DFT results

According to HSE06, NaDy2NbO6 (space group P21/c) (remark: 4f levels left out) has a calculated minimum direct energy gap of 5.34 eV. At the HSE06 level, Cu2NiF8 (space group P2_1/c, monoclinic) shows a calculated minimum direct energy gap of 2.22 eV. According to HSE06, C12H6Cl4 (space group C2/c, monoclinic) has a calculated minimum direct energy gap of 4.00 eV and a calculated band gap with SOC of 4.00 eV. At the HSE06 level, TlBaMnCl5 (space group C2/c, monoclinic) shows a calculated minimum direct energy gap of 5.40 eV and a calculated band gap with SOC of 5.04 eV. According to r²SCAN+rVV10, Rb3KTh2Se6 (space group C2/m) has a calculated minimum direct energy gap of 2.10 eV and a calculated band gap with SOC of 2.03 eV. At the r²SCAN+rVV10 level, C15H13ClN2O3 (space group P-1, triclinic) shows a calculated minimum direct energy gap of 2.68 eV. According to HSE06, SrAl2GeO6 (space group P2_1/c, monoclinic) has a calculated minimum direct energy gap of 5.60 eV. At the r2SCAN level, BiHfTaO6 (space group P-31c, trigonal) shows a calculated minimum direct energy gap of 3.38 eV and a calculated band gap with SOC of 2.26 eV. At the HSE06 level, NH4MnPO4·H2O (space group Pmn21) shows a calculated minimum direct energy gap of 4.99 eV. According to r²SCAN+rVV10, C14H10Br3N5O4 (space group P-1, triclinic) has a calculated minimum direct energy gap of 2.42 eV. At the r²SCAN+rVV10 level, AlOCl (space group Pmmn) shows a calculated minimum direct energy gap of 6.89 eV. According to HSE06, AgCuHgSnS4 (space group I-4, tetragonal) has a calculated minimum direct energy gap of 0.74 eV, a calculated band gap with SOC of 0.72 eV and a calculated lowest direct bandgap including spin-orbit interaction of 0.72 eV.